VSrSbO<sub>6</sub> (P-1), P-1 order with 67% unlike pairs by DFT-PBEsol (remark: doubtful) -> m<sub>h</sub>* (harmonic average over directions) 2.148 m_0
Ni<sub>7</sub>Fe<sub>5</sub> (C2/m) by DFT (r2SCAN) (remark: not an altermagnet) -> transport spin polarization for the optimal current direction 0.00 %, largest altermagnetic splitting between spin-up and spin-down bands 0.00 eV, average altermagnetic spin splitting 0.000 eV
Zr3Ni8Cu (R3m) by DFT (r2SCAN) -> interband part of Im ε(ω) at a photon energy of 0.5 eV 101, interband part of Im ε(ω) at a photon energy of 0.75 eV 64, interband part of Im ε(ω) at a photon energy of 1 eV 48, interband part of Im ε(ω) at a photon energy of 1.25 eV 52, interband part of Im ε(ω) at a photon energy of 1.5 eV 44, interband part of Im ε(ω) at a photon energy of 2 eV 25
IrLa<sub>5</sub>S<sub>4</sub> (I4/mmm) by r²SCAN+rVV10 -> interband part of Im ε(ω) at a photon energy of 0.5 eV 59, interband part of Im ε(ω) at a photon energy of 0.75 eV 26, interband part of Im ε(ω) at a photon energy of 1 eV 14, interband part of Im ε(ω) at a photon energy of 1.25 eV 7.2, interband part of Im ε(ω) at a photon energy of 1.5 eV 7.0, interband part of Im ε(ω) at a photon energy of 2 eV 4.6
SnNbMo<sub>2</sub>S<sub>8</sub> (Amm2), -2.4% uniaxial strain along [001] by DFT (r2SCAN) -> density of states within about 0.4 eV of the Fermi energy 0.361 states/eV per atom
CoPt4 (I4/mmm) by EAM (force field) -> bulk modulus 267 GPa
Cu6SnSb (Fm-3m), on the lattice of Rh6SnSb by DFT-PBEsol -> density of states within about 0.2 eV of the Fermi energy 0.293 states/eV per atom
ZrHfPbBaO<sub>6</sub> (Cm) by MS-B86bl -> theoretical energy gap 3.81 eV